Sc₂MgZn [P4/mmm] by r2SCAN meta-GGA -> E_above_hull 11 meV per atom, E_coh 3.03 eV atom⁻¹, D(E_F) 0.99 per eV per atom, band value of the electronic specific heat coefficient 9.32 mJ/(mol K²), volumetric mass density 3.56 g/cm^3
ZrTiPd₄ [Cmcm] by r2SCAN meta-GGA -> E_above_hull 94 meV per atom, E_coh 5.12 eV atom⁻¹, D(E_F) 0.69 per eV per atom, band value of the electronic specific heat coefficient 9.78 mJ/(mol K²), volumetric mass density 9.76 g/cm^3
La₃N₂ [R-3m] by r2SCAN+rVV10 -> E_above_hull 9 meV per atom, E_coh 5.74 eV atom⁻¹, D(E_F) 0.61 per eV per atom, band value of the electronic specific heat coefficient 7.20 mJ/(mol K²), volumetric mass density 6.49 g/cm^3
LiSe2Br6 [C2/m] by r2SCAN+rVV10 -> E_above_hull 63 meV per atom, E_coh 2.20 eV atom⁻¹, D(E_F) 0.18 per eV per atom, band value of the electronic specific heat coefficient 3.78 mJ/(mol K²), volumetric mass density 4.10 g/cm^3